First-principles data

Crystal & Theory & Remark & Result \\
\hline
amorphous Ta$_2$O$_5$–TeO$_2$ (58.7 mol% Ta$_2$O$_5$, 41.3 mol% TeO$_2$) & r2SCAN+rVV10 & a learned potential made the glass & mean Born charge (O) -2.46 e; mean Born charge (Ta) 6.36 e; mean Born charge (Te) 4.38 e \\
amorphous In$_2$O$_3$-Ga$_2$O$_3$-ZnO (molar ratio 51.8:30:18.2) & r2SCAN+rVV10 & a learned potential made the glass & mean Born charge (Ga) 2.94 e; mean Born charge (In) 3.23 e; mean Born charge (O) -2.09 e; mean Born charge (Zn) 2.15 e \\
amorphous Zr85La15 oxynitride with 20% N & r2SCAN+rVV10 & a learned potential made the glass & mean Born charge (La) 4.34 e; mean Born charge (N) -3.33 e; mean Born charge (O) -2.70 e; mean Born charge (Zr) 5.04 e \\
amorphous Si80Ca20 oxynitride with 52% N & r2SCAN+rVV10 & a learned potential made the glass & mean Born charge (Ca) 2.43 e; mean Born charge (N) -2.27 e; mean Born charge (O) -1.93 e; mean Born charge (Si) 3.15 e \\
amorphous SnO$_2$–ZnO–WO$_3$ (65 mol% SnO$_2$, 22 mol% ZnO, 13 mol% WO$_3$) & r2SCAN+rVV10 & a learned potential made the glass & mean Born charge (O) -2.08 e; mean Born charge (Sn) 4.19 e; mean Born charge (W) 5.71 e; mean Born charge (Zn) 2.25 e \\
amorphous As23Se77 & r2SCAN+rVV10 & a learned potential made the glass & mean Born charge (As) 1.61 e; mean Born charge (Se) -0.48 e \\
amorphous HfO$_2$–Al$_2$O$_3$ (83.7 mol% HfO$_2$, 16.3 mol% Al$_2$O$_3$) & r2SCAN+rVV10 & a learned potential made the glass & mean Born charge (Al) 3.01 e; mean Born charge (Hf) 4.90 e; mean Born charge (O) -2.35 e \\
amorphous Al$_2$O$_3$–SnO$_2$–In$_2$O$_3$–Ga$_2$O$_3$ (25.8 mol% Al$_2$O$_3$, 48.5 mol% SnO$_2$, 15.2 mol% In$_2$O$_3$, 10.6 mol% Ga$_2$O$_3$) & r2SCAN+rVV10 & a learned potential made the glass & mean Born charge (Al) 2.85 e; mean Born charge (Ga) 3.00 e; mean Born charge (In) 3.28 e; mean Born charge (O) -1.99 e; mean Born charge (Sn) 3.95 e \\
amorphous Si62Ca29Zr9 oxide & r2SCAN+rVV10 & a learned potential made the glass & mean Born charge (Ca) 2.37 e; mean Born charge (O) -1.78 e; mean Born charge (Si) 3.17 e; mean Born charge (Zr) 4.46 e \\
amorphous Zr$_{0.8}$Mg$_{0.12}$Sr$_{0.08}$O$_{1.64}$N$_{0.1}$ & r2SCAN+rVV10 & a learned potential made the glass & mean Born charge (Mg) 2.15 e; mean Born charge (N) -3.14 e; mean Born charge (O) -2.53 e; mean Born charge (Sr) 2.68 e; mean Born charge (Zr) 5.01 e \\
amorphous Se$_{38}$Te$_{36}$Ge$_{26}$ & r2SCAN+rVV10 & a learned potential made the glass & mean Born charge (Ge) 2.35 e; mean Born charge (Se) -1.47 e; mean Born charge (Te) -0.14 e \\
amorphous ZnO-In$_2$O$_3$ (molar ratio 73.4:26.6) & r2SCAN+rVV10 & a learned potential made the glass & mean Born charge (In) 3.20 e; mean Born charge (O) -2.12 e; mean Born charge (Zn) 2.12 e \\
amorphous Si54Ca27La19 oxide & r2SCAN+rVV10 & a learned potential made the glass & mean Born charge (Ca) 2.40 e; mean Born charge (La) 3.92 e; mean Born charge (O) -1.88 e; mean Born charge (Si) 3.11 e \\
amorphous SiO$_2$–Al$_2$O$_3$ (79.5 mol% SiO$_2$, 20.5 mol% Al$_2$O$_3$) & r2SCAN+rVV10 & a learned potential made the glass & mean Born charge (Al) 2.66 e; mean Born charge (O) -1.64 e; mean Born charge (Si) 3.17 e \\
amorphous TiO$_2$–Al$_2$O$_3$–HfO$_2$ (60 mol% TiO$_2$, 25 mol% Al$_2$O$_3$, 15 mol% HfO$_2$) & r2SCAN+rVV10 & a learned potential made the glass & mean Born charge (Al) 3.15 e; mean Born charge (Hf) 5.11 e; mean Born charge (O) -2.31 e; mean Born charge (Ti) 4.73 e \\
amorphous Ge$_{34}$S$_{30}$Te$_{23}$Sb$_{13}$ & r2SCAN+rVV10 & a learned potential made the glass & mean Born charge (Ge) 2.23 e; mean Born charge (S) -2.36 e; mean Born charge (Sb) 2.53 e; mean Born charge (Te) -1.93 e \\
amorphous SnO$_2$–In$_2$O$_3$–WO$_3$ (76 mol% SnO$_2$, 17 mol% In$_2$O$_3$, 7 mol% WO$_3$) & r2SCAN+rVV10 & a learned potential made the glass & mean Born charge (In) 3.44 e; mean Born charge (O) -2.11 e; mean Born charge (Sn) 4.13 e; mean Born charge (W) 5.75 e \\
amorphous Al$_2$O$_3$–HfO$_2$–SiO$_2$ (36.1 mol% Al$_2$O$_3$, 39.5 mol% HfO$_2$, 24.5 mol% SiO$_2$) & r2SCAN+rVV10 & a learned potential made the glass & mean Born charge (Al) 2.89 e; mean Born charge (Hf) 4.58 e; mean Born charge (O) -1.99 e; mean Born charge (Si) 3.35 e \\
amorphous In50Hf27Si17Ge6 oxide & r2SCAN+rVV10 & a learned potential made the glass & mean Born charge (Ge) 3.47 e; mean Born charge (Hf) 4.84 e; mean Born charge (In) 3.32 e; mean Born charge (O) -2.14 e; mean Born charge (Si) 3.37 e \\
amorphous In$_2$O$_3$–ZnO–ZrO$_2$–Ga$_2$O$_3$ (32.9 mol% In$_2$O$_3$, 37.8 mol% ZnO, 22.4 mol% ZrO$_2$, 7 mol% Ga$_2$O$_3$) & r2SCAN+rVV10 & a learned potential made the glass & mean Born charge (Ga) 2.93 e; mean Born charge (In) 3.29 e; mean Born charge (O) -2.22 e; mean Born charge (Zn) 2.18 e; mean Born charge (Zr) 4.96 e \\
amorphous Ge$_{48}$Se$_{38}$Te$_{14}$ & r2SCAN+rVV10 & a learned potential made the glass & mean Born charge (Ge) 2.16 e; mean Born charge (Se) -2.10 e; mean Born charge (Te) -1.80 e \\
amorphous Ge33Se59Te8 & r2SCAN+rVV10 & a learned potential made the glass & mean Born charge (Ge) 2.36 e; mean Born charge (Se) -1.28 e; mean Born charge (Te) -0.24 e \\
amorphous In60Sn24Si16 oxide & r2SCAN+rVV10 & a learned potential made the glass & mean Born charge (In) 3.27 e; mean Born charge (O) -2.03 e; mean Born charge (Si) 3.31 e; mean Born charge (Sn) 3.99 e \\
amorphous HfO$_2$–ZrO$_2$–La$_2$O$_3$–TiO$_2$ (34.6 mol% HfO$_2$, 32.4 mol% ZrO$_2$, 11.7 mol% La$_2$O$_3$, 21.2 mol% TiO$_2$) & r2SCAN+rVV10 & a learned potential made the glass & mean Born charge (Hf) 5.05 e; mean Born charge (La) 4.34 e; mean Born charge (O) -2.56 e; mean Born charge (Ti) 4.69 e; mean Born charge (Zr) 5.13 e \\
amorphous B$_2$O$_3$–Y$_2$O$_3$–P$_2$O$_5$ (68 mol% B$_2$O$_3$, 17 mol% Y$_2$O$_3$, 15 mol% P$_2$O$_5$) & r2SCAN+rVV10 & a learned potential made the glass & mean Born charge (B) 2.32 e; mean Born charge (O) -1.66 e; mean Born charge (P) 3.59 e; mean Born charge (Y) 3.66 e \\
amorphous SiO$_{0.51}$N$_{0.99}$ & r2SCAN+rVV10 & a learned potential made the glass & mean Born charge (N) -2.29 e; mean Born charge (O) -1.93 e; mean Born charge (Si) 3.26 e \\